Simulation summary

formula, space group, theory, lightness (L*), a* value, CIELAB b*, "CIE 1976 a,b chroma"
LaMgRh2Si2, P-3m1, DFT-r2SCAN, 74, -2, 3, 4
ZrTi2Rh2In3, No. 38, DFT-r2SCAN, 78, 1, 1, 2
Ca3ZnIn, Cmcm, DFT-r2SCAN, 81, 8, 8, 11
Ca2Au7In, P-4m2, DFT-r2SCAN, 81, 3, 12, 13
Ca3YS4, No. 65, DFT-r2SCAN, 29, -4, -15, 16
ordered ScGa0.5Al1.5, No. 25, DFT-r2SCAN, 76, 3, -2, 4
Pd9Zn2Sb, No. 123, DFT-r2SCAN, 83, 1, 1, 1
Ca2Rh2Zn3, No. 12, DFT-r2SCAN, 79, 2, 3, 4
Y3Mg3CuAuAl, No. 174, DFT-r2SCAN, 84, -3, 8, 9
Sc4MgHf, P4/mmm, DFT-r2SCAN, 77, -1, 6, 6
Ba2Mg3AuSn4, No. 115, DFT-r2SCAN, 75, -2, -8, 8
LaAu4Ge2, P42/mnm, DFT-r2SCAN, 82, -2, 5, 5
MgNbNi4, F-43m, DFT-r2SCAN, 82, -5, 0.00, 5
LiHf2Al9, No. 123, DFT-r2SCAN, 83, -1, 0.00, 1
Ca4MgRh, C2/c, DFT-r2SCAN, 82, 2, 10, 10
Ni2Ge, No. 11, DFT-r2SCAN, 80, 0.00, 7, 7
Ba2Pt4Ge3As, No. 115, DFT-r2SCAN, 79, -1, 16, 16
NbPd2Ge3, No. 26, DFT-r2SCAN, 76, 0.00, 2, 2
Ca3Au4, No. 148, DFT-r2SCAN, 80, 1, 0.00, 1
PtIrS4, C2/m, r2SCAN+rVV10, 68, -2, -4, 5
ScPdSi, No. 62, DFT-r2SCAN, 75, 1, 3, 4
La4MgNi, F-43m, DFT-r2SCAN, 85, 0.00, 7, 7
RhPdP, F-43m, DFT-r2SCAN, 78, 0.00, 20, 20
Mg2VIr3, No. 65, DFT-r2SCAN, 81, 1, -3, 3